Simulation summary

GaRhF6 (space group C2/m)
functional: DFT-r2SCAN
magnetic moment: 0.00 μB/formula unit

TaPd4Au4 (space group I4/mmm)
functional: DFT-r2SCAN
magnetic moment: 0.00 μB/formula unit

MnMoAs2 (space group Pmn21)
functional: DFT-r2SCAN
magnetic moment: 3.06 μB/formula unit

Mn3NbP6O24 (space group R3)
functional: DFT-r2SCAN
magnetic moment: 2.00 μB/formula unit

TaLu2NaO6 (space group R3)
functional: r²SCAN+rVV10
magnetic moment: 0.00 μB/formula unit

PbMn4Ba2Ge3 (space group Amm2)
functional: DFT-PBEsol
remark: another spin order may be lower
magnetic moment: 8.12 μB/formula unit

RaS2O7 (space group C2/c)
functional: r²SCAN+rVV10
magnetic moment: 0.00 μB/formula unit

RbB5C (space group Pm)
functional: DFT-r2SCAN
magnetic moment: 0.00 μB/formula unit

Sn3Mn4Ca4Ge (space group I4mm)
functional: DFT (LDA)
remark: not the ground state
magnetic moment: 12.03 μB/formula unit

SnFe7 (space group Im-3m)
functional: DFT-r2SCAN
magnetic moment: 18.26 μB/formula unit

Mn4FeGeSb2 (space group C2221)
functional: DFT-r2SCAN
magnetic moment: 17.66 μB/formula unit

Bi2Ra5O2 (space group P4/mmm)
functional: r²SCAN+rVV10
magnetic moment: 0.00 μB/formula unit

C8H10N4NiO6 (space group P21/c)
functional: r²SCAN+rVV10
magnetic moment: 0.00 μB/formula unit

Sr3SnTe4 (space group I4/mmm)
functional: DFT-r2SCAN
magnetic moment: 0.00 μB/formula unit

Fe17Sc2C3 (space group R-3m)
functional: DFT-PBEsol
remark: another spin order may be lower
magnetic moment: 28.72 μB/formula unit

GaCo2Sr (space group Pmmn)
functional: DFT-PBEsol
remark: another spin order may be lower
magnetic moment: 2.25 μB/formula unit

Be2B2O5 (space group P21)
functional: HSEsol
magnetic moment: 0.00 μB/formula unit

Ag8Cr (space group I4/mmm)
functional: DFT-PBEsol
magnetic moment: 4.36 μB/formula unit

ThNa2I4Cl2 (space group P42/mnm)
functional: r²SCAN+rVV10
magnetic moment: 0.00 μB/formula unit

Nb20ScGdLi2O32 (space group P1)
functional: DFT-HSE06
remark: the magnetic order is undecided
magnetic moment: 7.00 μB/formula unit

NiFe2O4 (space group P4122)
functional: r²SCANh
magnetic moment: 2.00 μB/formula unit

Mo2GaCsO8 (space group P-3)
functional: DFT-r2SCAN
magnetic moment: 0.00 μB/formula unit

U2SiGeO8 (space group I-4)
functional: DFT-PBEsol
remark: another spin order may be lower
magnetic moment: 4.00 μB/formula unit

Cu2MnSn (space group Cmcm)
functional: DFT-r2SCAN
remark: another spin order may be lower
magnetic moment: 3.77 μB/formula unit